First-principles data

cubic YScIn₂ [No. 225] / DFT (r2SCAN) / ΔE_hull 48 meV per atom / cohesive energy 3.78 eV/atom / Fermi-level density of states 0.38 per eV per atom / bare electronic specific heat coefficient γ 3.60 mJ/(mol K²) / crystal density 6.19 g/cm3
Ca4RuGa [C2/c] / DFT (r2SCAN) / ΔE_hull 74 meV per atom / cohesive energy 3.05 eV/atom / Fermi-level density of states 0.37 per eV per atom / bare electronic specific heat coefficient γ 5.28 mJ/(mol K²) / crystal density 3.37 g/cm3
tetragonal Sr₂FeSnO₆ [No. 123] / r²SCAN+U / ΔE_hull 42 meV per atom / Fermi-level density of states 0.07 per eV per atom / bare electronic specific heat coefficient γ 1.6 mJ/(mol K²) / crystal density 5.94 g/cm3 / SOC-corrected formation energy -2.359 eV/atom
cubic BaMg₃Ni [No. 221] / DFT (r2SCAN) / ΔE_hull 64 meV per atom / cohesive energy 2.42 eV/atom / Fermi-level density of states 0.56 per eV per atom / bare electronic specific heat coefficient γ 6.55 mJ/(mol K²) / crystal density 3.45 g/cm3
Ni6GeSb [Pmm2] / DFT (r2SCAN) / ΔE_hull 48 meV per atom / cohesive energy 4.43 eV/atom / Fermi-level density of states 0.63 per eV per atom / bare electronic specific heat coefficient γ 11.92 mJ/(mol K²) / crystal density 9.62 g/cm3 / SOC-corrected formation energy -0.136 eV/atom
cubic BaSrAgSn [No. 216] / DFT (r2SCAN) / ΔE_hull 108 meV per atom / cohesive energy 3.00 eV/atom / Fermi-level density of states 0.69 per eV per atom / bare electronic specific heat coefficient γ 6.48 mJ/(mol K²) / crystal density 5.52 g/cm3 / SOC-corrected formation energy -0.510 eV/atom
trigonal NaLi₂PuBi₂ [No. 164] / r²SCAN+rVV10 / ΔE_hull 0.0 meV per atom / cohesive energy 2.86 eV/atom / Fermi-level density of states 0.11 per eV per atom / bare electronic specific heat coefficient γ 1.50 mJ/(mol K²) / crystal density 7.82 g/cm3 / SOC-corrected formation energy -0.639 eV/atom
monoclinic Co₃Ir₅ [No. 15] / DFT (r2SCAN) / ΔE_hull 42 meV per atom / cohesive energy 6.18 eV/atom / Fermi-level density of states 0.89 per eV per atom / bare electronic specific heat coefficient γ 16.80 mJ/(mol K²) / crystal density 17.97 g/cm3 / SOC-corrected formation energy 0.036 eV/atom
triclinic Pd₂Pt₅B₂ [No. 2] / DFT (r2SCAN) / ΔE_hull 25 meV per atom / cohesive energy 5.65 eV/atom / Fermi-level density of states 0.54 per eV per atom / bare electronic specific heat coefficient γ 11.43 mJ/(mol K²) / crystal density 15.77 g/cm3 / SOC-corrected formation energy -0.181 eV/atom
tetragonal Y₂Sc [No. 139] / DFT (r2SCAN) / ΔE_hull 74 meV per atom / cohesive energy 4.02 eV/atom / Fermi-level density of states 1.06 per eV per atom / bare electronic specific heat coefficient γ 7.47 mJ/(mol K²) / crystal density 4.01 g/cm3
monoclinic Ti₃NSe₃ [No. 11] / DFT (r2SCAN) / ΔE_hull 107 meV per atom / cohesive energy 5.19 eV/atom / Fermi-level density of states 0.36 per eV per atom / bare electronic specific heat coefficient γ 5.95 mJ/(mol K²) / crystal density 5.46 g/cm3
CoRhIrPt [P4mm] / DFT (r2SCAN) / ΔE_hull 51 meV per atom / cohesive energy 5.77 eV/atom / Fermi-level density of states 1.03 per eV per atom / bare electronic specific heat coefficient γ 9.68 mJ/(mol K²) / crystal density 16.75 g/cm3 / SOC-corrected formation energy -0.034 eV/atom
monoclinic K₅OCl [No. 15] / r²SCAN+rVV10 / ΔE_hull 71 meV per atom / cohesive energy 2.36 eV/atom / Fermi-level density of states 0.30 per eV per atom / bare electronic specific heat coefficient γ 5.04 mJ/(mol K²) / crystal density 1.52 g/cm3
tetragonal Y₃Cu₂CmO₈ [No. 99] / DFT (r2SCAN) / ΔE_hull 26 meV per atom / cohesive energy 6.23 eV/atom / Fermi-level density of states 0.10 per eV per atom / bare electronic specific heat coefficient γ 0.28 ×10⁻⁴ k_B/K per atom / crystal density 7.27 g/cm3 / total magnetization 0.00 μB per formula unit
tetragonal NpAsP [No. 129] / DFT (r2SCAN) / ΔE_hull 43 meV per atom / cohesive energy 4.53 eV/atom / Fermi-level density of states 0.49 per eV per atom / bare electronic specific heat coefficient γ 3.45 mJ/(mol K²) / crystal density 9.18 g/cm3 / SOC-corrected formation energy -0.989 eV/atom
tetragonal Ba₂Ag₃AlSn₄ [No. 115] / DFT (r2SCAN) / ΔE_hull 15 meV per atom / cohesive energy 3.36 eV/atom / Fermi-level density of states 0.41 per eV per atom / bare electronic specific heat coefficient γ 9.7 mJ/(mol K²) / crystal density 6.85 g/cm3 / SOC-corrected formation energy -0.429 eV/atom